Simulation summary

Nb5Se2 (I4/mmm, tetragonal) by r²SCAN+rVV10 → strain ε of the layer when freed from the bulk -0.2 %, interlayer distance in the bulk crystal 11.70 angstrom, shortest interatomic distance between layers 3.66 angstrom
Nb3PoBr7 (P3m1) by r²SCAN+rVV10 → strain ε of the layer when freed from the bulk 0.0 %, interlayer distance in the bulk crystal 6.85 angstrom, shortest interatomic distance between layers 3.64 angstrom
Ba3Sr2Au4Zn2 (P-3m1, trigonal) by r²SCAN+rVV10 → strain ε of the layer when freed from the bulk 0.0 %, interlayer distance in the bulk crystal 19.63 angstrom, shortest interatomic distance between layers 4.34 angstrom
MgAsSe3 (R-3, rhombohedral) by r²SCAN+rVV10 → strain ε of the layer when freed from the bulk 0.0 %, interlayer distance in the bulk crystal 6.79 angstrom, shortest interatomic distance between layers 3.91 angstrom